With MACE-MPA-0 (machine-learned potential), we obtain for MgZn2In2Se6 [P1] (-1% biaxial strain in the (100) plane) a strain energy of 1.075 meV atom⁻¹ and an average in-plane stress (tensile positive) of -0.631 GPa.
Calculations on Al5As4Sb [I-4m2, no. 119] (+1% uniaxial strain along [001], other dimensions held) with GGA-PBEsol yield a strain energy of 0.702 meV atom⁻¹ and a uniaxial stress σ (positive in tension) of 0.989 GPa.
With PET-OMAD-S (machine-learned potential), we obtain for Zr5Tl [Cmmm, no. 65] (+2.4% biaxial strain in the (010) plane) a strain energy of 7.348 meV atom⁻¹ and an average in-plane stress (tensile positive) of 2.048 GPa.
With PET-OMAD-S (machine-learned potential), we obtain for NbPd6Cu [Amm2, no. 38] (+2% biaxial strain in the (010) plane) a strain energy of 11.45 meV atom⁻¹ and an average in-plane stress (tensile positive) of 6.212 GPa.
With CHGNet 0.3.0 (machine-learned potential), we obtain for beryllium diphosphide [P2_1/c, no. 14] (+1% biaxial strain in the (010) plane, other dimensions held) a strain energy of 1.663 meV atom⁻¹ and an average in-plane stress (tensile positive) of 1.621 GPa.
Calculations on CaZrGeO5 [C2/c, no. 15] (-1.6% biaxial strain in the (001) plane) with GGA-PBEsol yield a strain energy of 4.405 meV atom⁻¹ and an average in-plane stress (tensile positive) of -3.384 GPa.
With PET-OMAD-S+D3(BJ) (machine-learned potential), we obtain for Rb4Te3Se [Pm, no. 6] (+3% biaxial strain in the (001) plane, other dimensions held) a strain energy of 8.623 meV atom⁻¹ and an average in-plane stress (tensile positive) of 1.250 GPa.
With rev-vdW-DF2, we obtain for h-BN [P63/mmc] (-3.6% uniaxial strain along [1-100], other dimensions held) a strain energy of 33.97 meV atom⁻¹ and a uniaxial stress σ (positive in tension) of -34.46 GPa.
Calculations on Co3Pd4Ni [Pmm2, no. 25] (+1% uniaxial strain along [010], other dimensions held) with PET-OMat-S (machine-learned potential) yield a strain energy of 1.148 meV atom⁻¹ and a uniaxial stress σ (positive in tension) of 2.739 GPa.
Calculations on La2Ni3Ge [P-6m2, no. 187] (+1% biaxial strain in the (0001) plane, other dimensions held) with MACE-MPA-0 (machine-learned potential) yield a strain energy of 2.557 meV atom⁻¹ and an average in-plane stress (tensile positive) of 1.975 GPa.
With r²SCAN, we obtain for Sc2ZnSnO6 [R3, no. 146] (+2% uniaxial strain along [0001]) a strain energy of 2.730 meV atom⁻¹ and a uniaxial stress σ (positive in tension) of 3.793 GPa.
Calculations on cadmium cyanamide [R-3m, no. 166] (+1.2% shear strain between [11-20] and [1-100]) with LDA yield a strain energy of 0.178 meV atom⁻¹ and a shearing stress of 0.381 GPa.
Calculations on Mg2SeTe [I-42d, no. 122] (+1.5% biaxial strain in the (100) plane, other dimensions held) with PET-OMat-S (machine-learned potential) yield a strain energy of 3.589 meV atom⁻¹ and an average in-plane stress (tensile positive) of 1.192 GPa.
Calculations on cadmium silicon phosphide [I-42d, no. 122] (+3.6% uniaxial strain along [110]) with LDA yield a strain energy of 8.447 meV atom⁻¹ and a uniaxial stress σ (positive in tension) of 3.592 GPa.
With EAM (force field), we obtain for W3Pd2 [I4/mmm, no. 139] (+1% biaxial strain in the (110) plane) a strain energy of 0.790 meV atom⁻¹ and an average in-plane stress (tensile positive) of 0.665 GPa.
With MACE-MPA-0 (machine-learned potential), we obtain for gallium antimonide (+2.25% shear strain between [110] and [001]) a strain energy of 1.692 meV atom⁻¹ and a shearing stress of 0.807 GPa.